Computed values

Q: What does r2SCAN give for CaF₆LiY [C2/c, #15]?
A: The volume of the conventional unit cell (36 atoms) is 452.5 Å³ and the volume per atom is 12.57 Å³.

Task: estimate the r²SCAN+SOC result for YAlSi [P-62m].
Answer: volume of the conventional unit cell 175.3 Å³ and number of formula units Z 3

Task: estimate the HSE06+D3 result for CsBr2F [P4/mmm].
Answer: volume of the conventional unit cell 128.5 Å³ and number of formula units Z 1

Q: What does r²SCAN+rVV10 give for Mo3PN4 [R3m]?
A: The volume of the conventional unit cell (hexagonal axes, 240 atoms) is 2503 Å³ and the volume per atom is 10.43 Å³.